PBEsol predicts that ZnBi2SnO6 (R3) has an effective mass of electrons of 1.04 mₑ.
r²SCAN+rVV10 predicts that Ag2GaSnTe4 (Fmm2) has a modulus of rigidity of 11.0 GPa, a Young's modulus of elasticity of 30.1 GPa, a lateral contraction ratio ν of 0.38, a ρ of 5.86 g/cm3, a bulk modulus under hydrostatic loading of 37.7 GPa and a universal anisotropy factor AU of 1.1.
r²SCAN+U predicts that Ag2NiPO4 (Pmn21) has an average partial charge on silver by Bader partitioning of 0.39 e, an average partial charge on nickel by Bader partitioning of 1.32 e, an average partial charge on phosphorus by Bader partitioning of 3.86 e and an average partial charge on oxygen by Bader partitioning of -1.49 e.
r2SCAN predicts that Sc8BiSb5 (I-4) has a density of electronic states at εF of 0.33 per eV per atom.
r²SCAN+rVV10 predicts that an arsenene/GeH heterobilayer has an interlayer binding energy per unit area of 7.97 meV/Å^2, an interface spacing of 2.76 angstrom and a potential step due to the interface dipole of 0.0164 eV.
r2SCAN predicts that WRhB (Cmcm) has a stiffness matrix element C44 of 196 GPa, a stiffness matrix element C55 of 223 GPa and a stiffness matrix element C66 of 167 GPa.
HSE06 gives the (011) surface of Ba3Al2As4 (Pnma) (ending in Ba over As, from the bulk band edges) a surface ionization potential of 3.92 eV.
r2SCAN predicts that YMn5Si3 (Cmcm) has a Mn–Si nearest-neighbor distance of 2.37 angstrom and an Y–Si nearest-neighbor distance of 2.98 angstrom.
HSE06 gives a tin dopant on a bismuth site in ε-bismuth trioxide (Pccn) a (-1/+1) charge transition level above the VBM of 1.93 eV and a (-1/+1) charge transition level below the CBM of 1.34 eV.
r2SCAN gives Mg5In2Sn2 (C2/m) a free-carrier plasma energy without interband screening of 5.61 eV, a lowest principal unscreened plasma frequency of 4.77 eV, a first (lowest) plasmon energy of 12.02 eV, a −ε′/ε″ (633 nm) of 0.57, a solar absorptivity of the opaque material of 26 % and a daylight transmission at 10 nm thickness of 14 %.
r2SCAN predicts that CePt3B (P4mm) has a volume per atom of 16.4 Å³ per atom.
r2SCAN gives HfRh4Zn2Sn (P4/mmm) a DOS at EF with SOC of 0.20 per eV per atom.
r2SCAN predicts that Sc2PtSn (P21/m) has a volume per atom of 20.8 Å³ per atom.
r2SCAN predicts that CaV2Al4 (I4/mmm) (remark: metallic, and in good metals electrons carry most of the heat) has a bulk modulus divided by modulus of rigidity of 1.23, a longitudinal speed of sound of 7.41 km/s, a vt of 4.63 km/s, an average sound speed v_avg of 5.10 km/s, a Debye characteristic temperature of 584 K and a minimum lattice thermal conductivity of 1.4 W/mK.
r2SCAN gives HfZr2 (P6/mmm) a ρ of 8.84 g/cm3, a formation energy with respect to competing phases of -19 meV atom⁻¹, a crystal binding energy relative to isolated atoms of 5.96 eV atom⁻¹ and a Fermi-level density of states of 0.67 per eV per atom.
r2SCAN gives CoPd3Cu2(001) (P4/mmm) (Cu-terminated, with Pd and Cu beneath) a work function φ of 4.48 eV.